| crystal | symmetry | theory | result |
|---|---|---|---|
| Sr2Ac2S5 | Cmce | r2SCAN+rVV10 | mean atoms-in-molecules (AIM) basin volume for Sr 19.5 Å3; mean atoms-in-molecules (AIM) basin volume for Ac 23.1 Å3; mean atoms-in-molecules (AIM) basin volume for S 31.0 Å3 |
| PrRu2B2 | Fddd | r2SCAN meta-GGA | mean atoms-in-molecules (AIM) basin volume for Pr 19.4 Å3; mean atoms-in-molecules (AIM) basin volume for Ru 17.6 Å3; mean atoms-in-molecules (AIM) basin volume for B 10.0 Å3 |
| Sc3PdGa | Cmcm | r2SCAN meta-GGA | mean atoms-in-molecules (AIM) basin volume for Sc 13.9 Å3; mean atoms-in-molecules (AIM) basin volume for Pd 28.2 Å3; mean atoms-in-molecules (AIM) basin volume for Ga 26.2 Å3 |
| Al6AuSr | P4/mmm | r2SCAN meta-GGA | mean atoms-in-molecules (AIM) basin volume for Sr 19.4 Å3; mean atoms-in-molecules (AIM) basin volume for Au 38.1 Å3; mean atoms-in-molecules (AIM) basin volume for Al 17.6 Å3 |
| MoSmO4Cl | C2/m | r2SCAN meta-GGA | mean atoms-in-molecules (AIM) basin volume for Sm 15.3 Å3; mean atoms-in-molecules (AIM) basin volume for Mo 11.1 Å3; mean atoms-in-molecules (AIM) basin volume for O 16.6 Å3; mean atoms-in-molecules (AIM) basin volume for Cl 31.7 Å3 |
| Cu2Pd2Ti3As4 | Pm | r2SCAN meta-GGA | mean atoms-in-molecules (AIM) basin volume for Ti 10.7 Å3; mean atoms-in-molecules (AIM) basin volume for Pd 17.9 Å3; mean atoms-in-molecules (AIM) basin volume for Cu 12.8 Å3; mean atoms-in-molecules (AIM) basin volume for As 21.1 Å3 |
| Ba2Ag2NiO2Se2 | I4/mmm | r2SCAN meta-GGA | mean atoms-in-molecules (AIM) basin volume for Ag 19.4 Å3; mean atoms-in-molecules (AIM) basin volume for Ba 23.2 Å3; mean atoms-in-molecules (AIM) basin volume for Ni 11.6 Å3; mean atoms-in-molecules (AIM) basin volume for O 13.3 Å3; mean atoms-in-molecules (AIM) basin volume for Se 27.3 Å3 |
| Cs3Pb2PaTe6 | C2/m | r2SCAN+rVV10 | mean atoms-in-molecules (AIM) basin volume for Cs 40.8 Å3; mean atoms-in-molecules (AIM) basin volume for Pb 28.4 Å3; mean atoms-in-molecules (AIM) basin volume for Pa 22.6 Å3; mean atoms-in-molecules (AIM) basin volume for Te 48.4 Å3 |
| Cs3AcP2O8 | P21/m | r2SCAN meta-GGA | mean atoms-in-molecules (AIM) basin volume for Cs 31.6 Å3; mean atoms-in-molecules (AIM) basin volume for Ac 21.9 Å3; mean atoms-in-molecules (AIM) basin volume for P 2.8 Å3; mean atoms-in-molecules (AIM) basin volume for O 16.0 Å3 |
| HgTeO3 | P-1 | r2SCAN meta-GGA | mean atoms-in-molecules (AIM) basin volume for Hg 19.5 Å3; mean atoms-in-molecules (AIM) basin volume for Te 18.2 Å3; mean atoms-in-molecules (AIM) basin volume for O 13.9 Å3 |
| Co2LiO4 | C2/c | r2SCAN+U | mean atoms-in-molecules (AIM) basin volume for Li 2.9 Å3; mean atoms-in-molecules (AIM) basin volume for Co 6.9 Å3; mean atoms-in-molecules (AIM) basin volume for O 11.6 Å3 |
| Sn4Mg4Ba3 | Immm | r2SCAN meta-GGA | mean atoms-in-molecules (AIM) basin volume for Ba 29.4 Å3; mean atoms-in-molecules (AIM) basin volume for Mg 9.8 Å3; mean atoms-in-molecules (AIM) basin volume for Sn 52.7 Å3 |
| Fr2Pb2O3 | I213 | r2SCAN+rVV10 | mean atoms-in-molecules (AIM) basin volume for Fr 40.0 Å3; mean atoms-in-molecules (AIM) basin volume for Pb 31.0 Å3; mean atoms-in-molecules (AIM) basin volume for O 16.4 Å3 |
| SnPd9Mg2 | I4mm | r2SCAN meta-GGA | mean atoms-in-molecules (AIM) basin volume for Mg 5.4 Å3; mean atoms-in-molecules (AIM) basin volume for Pd 17.8 Å3; mean atoms-in-molecules (AIM) basin volume for Sn 15.2 Å3 |
| Ag6ClF7 | R3 | r2SCAN meta-GGA | mean atoms-in-molecules (AIM) basin volume for Ag 17.5 Å3; mean atoms-in-molecules (AIM) basin volume for Cl 18.7 Å3; mean atoms-in-molecules (AIM) basin volume for F 13.2 Å3 |
| Sc10Ge3Si3 | P-62m | r2SCAN meta-GGA | mean atoms-in-molecules (AIM) basin volume for Sc 13.0 Å3; mean atoms-in-molecules (AIM) basin volume for Ge 30.5 Å3; mean atoms-in-molecules (AIM) basin volume for Si 30.6 Å3 |
| TlHSO4 | P21/m | r2SCAN meta-GGA | mean atoms-in-molecules (AIM) basin volume for Tl 30.0 Å3; mean atoms-in-molecules (AIM) basin volume for H 1.1 Å3; mean atoms-in-molecules (AIM) basin volume for S 3.6 Å3; mean atoms-in-molecules (AIM) basin volume for O 16.3 Å3 |
| AlYH6 | R-3m | r2SCAN meta-GGA | mean atoms-in-molecules (AIM) basin volume for Y 13.8 Å3; mean atoms-in-molecules (AIM) basin volume for Al 4.3 Å3; mean atoms-in-molecules (AIM) basin volume for H 8.2 Å3 |
| WNb | P4/nmm | r2SCAN meta-GGA | mean atoms-in-molecules (AIM) basin volume for Nb 15.1 Å3; mean atoms-in-molecules (AIM) basin volume for W 18.4 Å3 |
| Cu3YPb2Ba2O8 | P2221 | r2SCAN+U | mean atoms-in-molecules (AIM) basin volume for Ba 22.4 Å3; mean atoms-in-molecules (AIM) basin volume for Pb 23.4 Å3; mean atoms-in-molecules (AIM) basin volume for Y 11.9 Å3; mean atoms-in-molecules (AIM) basin volume for Cu 12.1 Å3; mean atoms-in-molecules (AIM) basin volume for O 13.2 Å3 |
| La2Mg15Al2 | R-3m | r2SCAN meta-GGA | mean atoms-in-molecules (AIM) basin volume for La 30.1 Å3; mean atoms-in-molecules (AIM) basin volume for Mg 12.6 Å3; mean atoms-in-molecules (AIM) basin volume for Al 38.1 Å3 |
| BiRh2Ca5 | I4/mcm | r2SCAN meta-GGA | mean atoms-in-molecules (AIM) basin volume for Ca 16.6 Å3; mean atoms-in-molecules (AIM) basin volume for Rh 38.3 Å3; mean atoms-in-molecules (AIM) basin volume for Bi 61.0 Å3 |
| Na2TbMoO4(PO4) | Ibca | r2SCAN meta-GGA | mean atoms-in-molecules (AIM) basin volume for Na 9.9 Å3; mean atoms-in-molecules (AIM) basin volume for Tb 13.0 Å3; mean atoms-in-molecules (AIM) basin volume for Mo 11.2 Å3; mean atoms-in-molecules (AIM) basin volume for P 2.7 Å3; mean atoms-in-molecules (AIM) basin volume for O 17.4 Å3 |
| Cr4MgCu2S8 | R-3m | r2SCAN meta-GGA | mean atoms-in-molecules (AIM) basin volume for Cu 14.0 Å3; mean atoms-in-molecules (AIM) basin volume for Mg 5.3 Å3; mean atoms-in-molecules (AIM) basin volume for Cr 9.7 Å3; mean atoms-in-molecules (AIM) basin volume for S 22.5 Å3 |